Q: What does r2SCAN give for KNa2AsO4 (#31)?
A: The electron density-of-states effective mass is 0.47 m₀, the effective density of states at the conduction band edge at 300 K is 8.1e+18 per cm³, the spacing of the two lowest CBs is 2.01 eV, the hole eff. mass is 12 m₀, the hole DOS mass mdh is 15 m₀ and the valence-band effective DOS at 300 K is 1.5e+21 per cm³.

Q: What does r2SCAN give for SrPbHgO2Cl2 (Cm)?
A: The electron density-of-states effective mass is 0.81 m₀, the effective density of states at the conduction band edge at 300 K is 1.8e+19 per cm³, the spacing of the two lowest CBs is 0.84 eV, the hole eff. mass is 2.2 m₀, the hole DOS mass mdh is 3.2 m₀ and the valence-band effective DOS at 300 K is 1.4e+20 per cm³.

Task: estimate the r2SCAN result for Zr2RuPtBi2 (I-42d).
Answer: electron density-of-states effective mass 0.24 m₀, effective density of states at the conduction band edge at 300 K 2.9e+18 per cm³, spacing of the two lowest CBs 0.42 eV, hole eff. mass 0.72 m₀, hole DOS mass mdh 1.8 m₀ and valence-band effective DOS at 300 K 6e+19 per cm³

Q: What does r2SCAN+rVV10 give for C11H8BrN3O3 (#4)?
A: The electron density-of-states effective mass is 25 m₀, the effective density of states at the conduction band edge at 300 K is 3.1e+21 per cm³, the spacing of the two lowest CBs is 0.00 eV, the hole eff. mass is 17 m₀, the hole DOS mass mdh is 14 m₀ and the valence-band effective DOS at 300 K is 1.3e+21 per cm³.

Task: estimate the r2SCAN result for Ce2Te4O11Cl2 (#2).
Answer: electron density-of-states effective mass 36 m₀, effective density of states at the conduction band edge at 300 K 5.5e+21 per cm³, spacing of the two lowest CBs 0.01 eV, hole eff. mass 1.2 m₀, mh* (∥ layers) 1.2 m₀ and hole DOS mass mdh 1.2 m₀

Task: estimate the r2SCAN result for SrCuSi4O10 (#130).
Answer: electron density-of-states effective mass 17 m₀, effective density of states at the conduction band edge at 300 K 1.7e+21 per cm³, separation between the lowest conduction band and the next one of the same spin 0.00 eV, energy separation to the opposite-spin conduction band minimum 1.97 eV, hole eff. mass 41 m₀ and hole DOS mass mdh 12 m₀

Task: estimate the r2SCAN+rVV10 result for K2CaThTe4 (P2/m).
Answer: electron density-of-states effective mass 1.1 m₀, effective density of states at the conduction band edge at 300 K 2.7e+19 per cm³, spacing of the two lowest CBs 0.81 eV, hole eff. mass 0.96 m₀, hole DOS mass mdh 1.2 m₀ and valence-band effective DOS at 300 K 3.2e+19 per cm³

Q: What does r2SCAN give for Ca2PaN3 (#71)?
A: The electron density-of-states effective mass is 1.5 m₀, the effective density of states at the conduction band edge at 300 K is 4.7e+19 per cm³, the spacing of the two lowest CBs is 0.49 eV, the hole eff. mass is 0.76 m₀, the hole DOS mass mdh is 4.6 m₀ and the valence-band effective DOS at 300 K is 2.5e+20 per cm³.

Task: estimate the r2SCAN+rVV10 result for Tl2PdCl6 (Fm-3m).
Answer: electron density-of-states effective mass 1.3 m₀, effective density of states at the conduction band edge at 300 K 3.5e+19 per cm³, spacing of the two lowest CBs 0.87 eV, hole eff. mass 2.2 m₀, hole DOS mass mdh 12 m₀ and valence-band effective DOS at 300 K 1e+21 per cm³

Task: estimate the r2SCAN+rVV10 result for CsInCl2F2 (P4/mmm).
Answer: electron density-of-states effective mass 0.44 m₀, effective density of states at the conduction band edge at 300 K 7.2e+18 per cm³, spacing of the two lowest CBs 2.47 eV, hole eff. mass 5.6 m₀, hole DOS mass mdh 15 m₀ and valence-band effective DOS at 300 K 1.4e+21 per cm³

Q: What does r2SCAN+rVV10 give for ordered InBr0.6Cl0.4 (#12)?
A: The electron density-of-states effective mass is 0.37 m₀, the effective density of states at the conduction band edge at 300 K is 5.6e+18 per cm³, the spacing of the two lowest CBs is 0.70 eV, the hole eff. mass is 0.29 m₀, the hole DOS mass mdh is 0.61 m₀ and the valence-band effective DOS at 300 K is 1.2e+19 per cm³.

Task: estimate the r2SCAN+rVV10 result for Ca3SnI8 (R-3m).
Answer: electron density-of-states effective mass 0.56 m₀, effective density of states at the conduction band edge at 300 K 1.1e+19 per cm³, spacing of the two lowest CBs 0.63 eV, hole eff. mass 2.2 m₀, hole DOS mass mdh 5.1 m₀ and valence-band effective DOS at 300 K 2.9e+20 per cm³